PBEsol+DMFT predicts that ruthenium monoboride (RuB) in #187 (under biaxial strain of +2.4% in the (112̄0) plane) has a Sommerfeld coefficient of 1.458 mJ/(mol K²). r²SCAN gives the Y-Pd-Ag compound Y₄PdAg in #216 a ΔE_hull of 3 meV/atom, a cohesive energy (E_coh) of 4.33 eV per atom, a total DOS at the Fermi energy of 0.84 per eV per atom, a band value of the electronic specific heat coefficient of 11.88 mJ/(mol K²) and a density ρ of 6.05 g/cc.